Simulation summary

CsLiMoBr₆ (C2) by r2SCAN+U+rVV10 shifted to the HSE06 gap => refractive index at 589 nm (at 30° from a) 1.89, refractive index at 589 nm (along b) 1.98, refractive index at 589 nm (at 31° from c) 2.19
barium calcium tantalate (Ba₃CaTa₂O₉) (P3̄m1) by r2SCAN meta-GGA => volume 14.7 Å³ per atom